Computed values

## α-quartz germanium oxide (space group No. 152), absolute temperature 600 K
r²SCAN results
median mean free path of heat-carrying phonons: 14 nm
median speed of heat-carrying phonons: 2.6 km s⁻¹
median lifetime of heat-carrying phonons: 4.7 ps

## tetragonal Fe1 O7 Ru1 Sr3 (space group No. 107)
HSE06 results
theoretical minimum direct energy gap: 0.74 eV

## orthorhombic Co1 Ir1 Rh1 Ti1 (space group No. 47)
r²SCAN results
magnetic moment: 0.0 Bohr magnetons per atom

## monoclinic Cl10 Fe1 W2 (space group No. 15)
r2SCAN+U+rVV10 results
average partial charge on iron by Bader partitioning: 1.35 e
average partial charge on tungsten by Bader partitioning: 2.08 e
average partial charge on chlorine by Bader partitioning: -0.55 e